- KAgGeCl6 in F-43m, #216: PET-OMat-S (machine-learned potential) unit cell volume (Z = 4) 927.7 Å³
- TiPd4Au5 in P-1, #2: DFT-r2SCAN unit cell volume (10 atoms) 161.8 Å³, volume per atom 16.18 Å³